Simulation summary

Formula, Space group, Theory, Result
BaAu2HfTe4, I222, DFT-PBEsol, conventional cell volume 521.5 Å³; number of atoms in the cell 16; volume per atom 32.59 Å³
HfTi3Si2Ge2, #6, PET-MAD-S 1.6 (machine-learned potential), volume of the conventional unit cell 127.7 Å³; number of atoms in the cell 8